First-principles data

## Pt$_{3}$Na$_{2}$P(0001) (space group R-3m)
r2SCAN meta-GGA results
remark: on (0001), O next to Na and Pt, H to Pt
adsorption energy ΔE$_{ads}$ of H$_{2}$O dissociated into neighboring fragments, calculated with r2SCAN: -0.03 eV